Simulation summary

crystal	space group	theory	result
KAs4O6Br	P6/mmm	GGA-PBEsol	conventional cell volume (Z = 1) 216.2 Å³
LiGa2AsSe2	I-4m2	HSE	conventional cell volume (12 atoms) 278.3 Å³; volume per atom 23.19 Å³
IrSn2	I4/mcm	r²SCAN+rVV10	conventional cell volume 235.5 Å³; number of formula units Z 4
Mg2Co3O8	C2/m	GGA-PBEsol	conventional cell volume 249.4 Å³; number of atoms in the cell 26